A-site-ordered perovskite TmCu3Fe4O12 in Im-3, No. 204 by Meep, on r2SCAN → wire-grid extinction ratio at 193 nm 11.2 dB, wire-grid transmittance at 193 nm 39 %
Sb3O3(BO3) in P21, No. 4 by Meep, on r2SCAN+rVV10 with the gap of HSE06 → wire-grid extinction ratio at 193 nm 32.6 dB, wire-grid transmittance at 193 nm 28 %